Formula	Space group	Case	Functional	Mean binding energy of fluorine in the interstices [eV atom⁻¹]	ΔV/V$_0$ on F insertion [%]	Fluorine atoms accommodated per host formula unit	Energy of the F-filled structure relative to competing phases [meV atom⁻¹]	Average binding energy of inserted F [eV]
Y4MgCu2Bi	I4/mcm	element: F	r2SCAN	5.57	2.5	1	17	5.57